Calculated properties

Co$_{5}$Ga$_{6}$ (Immm), (112) facet
functional: r²SCAN
surface energy: 1.63 J/m^2

V$_{2}$Se$_{3}$ (C2/m), -0.8% axial strain in the [010] direction
functional: rVV10
computed band-gap energy: 0.00 eV

Ni4Pd5Pt2 (C2/m)
functional: r²SCAN
nickel 3d occupation number per atom: 8.7
centre of gravity of the occupied Ni 3d states with respect to the Fermi energy: -2.08 eV
palladium 4d occupation number per atom: 9.3
centre of gravity of the occupied Pd 4d states with respect to the Fermi energy: -3.00 eV
platinum 5d occupation number per atom: 9.0
centre of gravity of the occupied Pt 5d states with respect to the Fermi energy: -3.35 eV

TiPd$_{3}$Zn$_{2}$ (P4/mmm)
functional: GGA-PBEsol
remark: without LO-TO splitting
highest Γ-point phonon frequency: 258 cm-1

PtSi(011) on hexagonal BN(0001)
functional: r2SCAN+rVV10 with HSE06 band edges
remark: this method failed a lab check: a barrier's change between two metals on one substrate
electron Schottky barrier: 3.39 eV
hole Schottky barrier: 2.13 eV

I-42d ZnSnP2(100) on Pm-3m PbTiO3(100)
functional: r2SCAN+rVV10
interface separation energy: 0.44 J/m^2
closest atomic contact across the interface: 2.68 Å
interface dipole potential: -0.82 eV

CaZn$_{2}$As$_{2}$ (P$\bar{3}$m1), point defect Zn$_{\mathrm{i}}$
functional: r2SCAN with HSE06 band edges
remark: further charges may be stable
zero-phonon line energy E$_{ZPL}$ for capture of an electron by the defect with charge +1: 0.77 eV
relaxation energy E$_{rel}$ (electron capture, initial charge +1): 0.12 eV
emission peak energy for radiative electron capture in charge state +1: 0.65 eV
emission linewidth at 300 K for electron capture by the +1 charge state: 0.18 eV

In4Cd3 (R-3m), at 3 GPa
functional: mTASK
remark: doubtful
density of electronic states g(E) within roughly 0.2 eV on either side of the Fermi level: 0.353 states/eV per atom

Y2CuGe (P21/m)
functional: r²SCAN
net magnetization: 0.21 μB per atom

Y$_{3}$Au$_{5}$ (P$\bar{6}$2m)
functional: r²SCAN
volume per atom: 22.1 Å3/atom

RbKTcF$_{6}$ (P$\bar{3}$1c)
functional: r²SCAN
effective density of states in the valence band at 300 K: 1.6e+21 cm⁻³
ΔE to next VB (same spin): 0.00 eV
energy separation between the spin-up and spin-down valence-band maxima: 2.65 eV

TiPd$_{9}$Al$_{2}$ (P4/mmm)
functional: r²SCAN
remark: metallic, and in good metals electrons carry most of the heat
K/μ: 2.79
v$_{l}$: 5.22 km s⁻¹
shear wave velocity: 2.57 km s⁻¹
average speed of sound: 2.89 km s⁻¹
T$_{Debye}$: 352 K
minimum phonon thermal conductivity: 0.97 W/mK

LiCaGaF$_{6}$ (P$\bar{3}$1c)
functional: r²SCAN
c$_{V}$(298 K): 0.807 J/(g K)

V$_{3}$CrFe$_{2}$ (P4/mmm)
functional: r2SCAN + SOC
spin part of the magnetisation: 0.22 T

TaNb$_{6}$Mo$_{5}$ (Cmmm)
functional: r²SCAN
average Bader volume per Ta atom: 17.8 Å3
average Bader volume per Nb atom: 15.4 Å3
average Bader volume per Mo atom: 18.5 Å3

PI$_{3}$ (P6$_{3}$)
functional: r²SCAN
bulk modulus: 5 GPa